Simulation summary

formula & space group & method & bulk modulus [GPa] \\
\hline
SrMg$_2$PAs & #156 & DFT-PBEsol & 54 \\
Gd2Ge2O7 & P1 & DFT-r2SCAN & 121 \\